GaLaPd2 in #194
functional: r²SCAN+SOC
remark: doubtful: it includes the strain energy of another functional's geometry
E_f: -0.87 eV per atom

As2PbTe4 in #166
functional: DFT-LDA
E_f: -0.09 eV per atom

Ag3NbSe2Te2 in Cmm2
functional: SOGGA
remark: doubtful: it includes the strain energy of another functional's geometry
E_f: -0.25 eV per atom

CrKNa2O4 in #23
functional: r²SCAN+U
E_f: -1.98 eV per atom

Ca2O6Sc3 in #12
functional: DFT-LDA
remark: doubtful: it includes the strain energy of another functional's geometry
E_f: -3.62 eV per atom

C13H9Cl2N5O2S in #2
functional: r²SCAN+rVV10
E_f: -0.05 eV per atom

CdH6K2Os in #164
functional: DFT (r2SCAN)
E_f: -0.26 eV per atom

HfSe4Sn in #12
functional: TM
remark: doubtful: it includes the strain energy of another functional's geometry
E_f: -0.86 eV per atom

ZrW2O8 (zirconium tungstate) in #15
functional: r²SCAN+rVV10
E_f: -2.70 eV per atom

Ge2MoSi2V3 in #25
functional: DFT (r2SCAN)
E_f: -0.17 eV per atom

IrMg13 in #12
functional: DFT (r2SCAN)
E_f: -0.11 eV per atom

F2ORu in #14
functional: DFT (r2SCAN)
E_f: -1.60 eV per atom

Ac2MgO6Rh in #14
functional: DFT (r2SCAN)
E_f: -2.79 eV per atom

PtGe2 in Fm-3m
functional: DFT (PBEsol)
E_f: -0.35 eV per atom

FNbO4Se in #146
functional: r²SCAN+rVV10
E_f: -2.05 eV per atom

AcAuZn in #194
functional: DFT (r2SCAN)
E_f: -0.71 eV per atom

MoO6SrU in #15
functional: r²SCAN+U
E_f: -2.88 eV per atom

KNp2S4 in #10
functional: r²SCAN+rVV10
E_f: -1.89 eV per atom

LuVS4 in C2/c
functional: SevenNet-0 (machine-learned potential)
E_f: -1.12 eV per atom

SrCdSCl2 in P2/m
functional: DFT (PBEsol)
remark: doubtful: it includes the strain energy of another functional's geometry
E_f: -1.61 eV per atom

As2GeHf6 in #189
functional: PET-OMat-S (machine-learned potential)
E_f: -0.68 eV per atom

CSe2 (carbon diselenide) in #205
functional: vdW-DF2
E_f: 1.47 eV per atom

As2MoTa in #187
functional: DFT (r2SCAN)
E_f: -0.41 eV per atom

CMgZn in #129, 3 + 3 superlattice
functional: TM
E_f: 0.44 eV per atom